LAK gives Fe2CoAl2Ga2 (space group Fmmm) an electronic density of states near the Fermi level (within about 0.2 eV) of 0.366 states/eV per atom.
r²SCAN with HSE06 band edges predicts that $\mathrm{W_{Nb}}$ in sulvanite-type Cu$_{3}$NbS$_{4}$ (defect formation energy minimized over growth conditions) has a defect formation energy at the valence band maximum (q = +1) of -1.02 eV, a defect formation energy at the valence band maximum (q = 0) of 0.81 eV and a defect formation energy at the valence band maximum (q = -1) of 3.33 eV.
Experimentally, GdOF (phase not stated) has a density of 7.67 g/cm³. DFT-r2SCAN predicts that GdOF (space group P4/nmm, #129) has an E_above_hull of 9 meV/atom, an atomisation energy per atom of 6.68 eV per atom and a density of 7.58 g/cc.
DFT-r2SCAN predicts that Sr$_{5}$Pb$_{4}$ intermetallic (space group Pnma, #62) has a magnetisation μ$_{0M}$ of 0.030 T and a spin polarization at E$_{F}$ of -13 %.
r²SCAN+SOC predicts that CoIr$_{2}$ intermetallic (space group Cmcm, #63) has a Co orbital moment for magnetization along the c axis of 0.057 μ_B.
r²SCAN+U shifted to the HSE06 gap gives NiTi$_{2}$O$_{2}$(PO$_{4}$)$_{2}$ (space group P2$_{1}$/c, #14) a principal refractive index at 589 nm (43° from a) of 1.88, an index of refraction for b-polarized light (589 nm) of 1.89 and a principal refractive index at 589 nm (axis inclined 14° to c) of 2.08.
r²SCAN+rVV10 gives the anti-Th3P4-type Tb$_{4}$Bi$_{3}$ (1 1 0) surface (half a layer of Bi termination above Tb) an average surface energy of 1.09 J m-2 and an isotropic part of the mean tensile surface stress of 0.6 N/m.
DFT-r2SCAN predicts that VNi$_{2}$Ir intermetallic (space group I-4m2, #119) has a number of 3d electrons per vanadium atom in filled states of 3.9, a centroid of the occupied V 3d PDOS (E$_{F}$ = 0) of -2.49 eV, a number of 3d electrons per nickel atom in filled states of 8.8, a centroid of the occupied Ni 3d PDOS (E$_{F}$ = 0) of -2.06 eV, a number of 5d electrons per iridium atom in filled states of 8.0 and a centroid of the occupied Ir 5d PDOS (E$_{F}$ = 0) of -3.66 eV.
DFT-HSE06 predicts that Co$_{4}$Hf$_{3}$V intermetallic (space group Im-3m, #229) has a heat of formation of -0.5 eV per atom.
DFT-HSE06 gives indium hafnium fluoride (InHf$_{3}$F$_{15}$) (space group R-3c, #167) a theoretical smallest direct band-gap energy E$_{g}$,dir of 8.55 eV, a theoretical band gap with SOC of 8.55 eV and a theoretical E$_{g}$^dir (with SOC) of 8.55 eV.
DFT-r2SCAN gives Ni$_{3}$Pt intermetallic (space group Imm2, #44) a site-projected magnetic moment of Pt of 0.34 μ_B.
DFT-r2SCAN gives Tb5Ge3B (space group P63/mcm) a mean atomic volume of 23 Å3/atom.
r²SCAN+U gives manganese chromium oxide (Mn$_{2}$Cr$_{3}$O$_{12}$) (space group P2$_{1}$/c, #14) a density of 3.22 g/cc and an energy above the lowest-energy combination of other phases of 35 meV/atom.
r²SCAN+rVV10 predicts that a tantalum (111) contact to monolayer MoSi$_{2}$N$_{4}$ has a W$_{ad}$ (unrelaxed) of 0.618 J m-2, an interfacial spacing of 2.531 Å, a contact work function of 3.939 eV and a change in vacuum level upon adsorption of the 2D material of -0.530 eV.
r²SCAN+rVV10 predicts that sodium barium strontium antimonide (Na$_{3}$BaSr$_{2}$Sb$_{3}$) (space group Amm2, #38) (600 K) has a 50% quantile of the κ$_{L}$-weighted phonon frequency distribution for a 100 nm grain size of 46 cm⁻¹ and a 90% quantile of the κ$_{L}$-weighted phonon frequency distribution for a 100 nm grain size of 85 cm⁻¹.
DFT-r2SCAN gives Hf$_{2}$PtAu$_{6}$ intermetallic (space group C2/m, #12) a D(E$_{F}$) of 0.36 per eV per atom.
DFT-r2SCAN gives lithium strontium platinum silicide (LiSr$_{2}$Pt$_{4}$Si$_{3}$) (space group P-4m2, #115) a PDOS(E$_{F}$) of strontium 4d orbitals per eV per atom of Sr of 0.46, a PDOS(E$_{F}$) of platinum 5d orbitals per eV per atom of Pt of 0.36 and a PDOS(E$_{F}$) of silicon 3p orbitals per eV per atom of Si of 0.63.
r²SCAN+rVV10 predicts that TaAsO4 (space group C2/m) has a theoretical monolayer bandgap E$_{g}$ of 4.04 eV, a theoretical E$_{g}$,dir (monolayer) of 4.19 eV and a theoretical monolayer band gap with spin-orbit coupling of 4.02 eV.
DFT-HSE06 gives $\mathrm{v_{S}}$ in marrite (AgPbAsS$_{3}$) (Wyck. 4e, frac. coords [0.28, 0.05, 0.16]) a transition level ε(2+/0) measured from the VBM of 0.88 eV and a transition level ε(2+/0) measured down from the CBM of 1.20 eV.
DFT-r2SCAN gives lithium iron hydride (Li$_{4}$FeH$_{6}$) (space group R-3c, #167) a number of 3d electrons per iron atom in filled states of 7.3, a centroid of the occupied Fe 3d PDOS (E$_{VBM}$ = 0) of -0.64 eV, a number of 1s electrons per hydrogen atom in filled states of 1.4 and a centroid of the occupied H 1s PDOS (E$_{VBM}$ = 0) of -3.77 eV.
DFT-HSE06 predicts that MgBAsO5 (space group P3121) has a heat of formation of -2.0 eV per atom.
r²SCAN+rVV10 predicts that CaLaPS (space group R3m) (at 300 K) has a phonon frequency below which 50% of the heat is carried of 69 cm⁻¹ and a phonon frequency below which 90% of the heat is carried of 159 cm⁻¹.
r²SCAN+U gives BaFeSn2F8 (space group P-1) a single-crystal elastic constant C24 of 0.2 GPa, a single-crystal elastic constant C25 of -1.9 GPa, a single-crystal elastic constant C26 of 7.2 GPa, a single-crystal elastic constant C34 of -1.0 GPa, a single-crystal elastic constant C35 of -11.0 GPa and a single-crystal elastic constant C36 of 5.0 GPa.
r²SCAN+U predicts that copper palladium fluoride (Cu$_{2}$PdF$_{6}$) (space group C2/c, #15) has a maximum integrated spin magnetization within an atomic sphere of 0.77 μ_B and an energy of the lowest competing magnetic order relative to the lowest altermagnetic order of -3.9 meV per magnetic atom.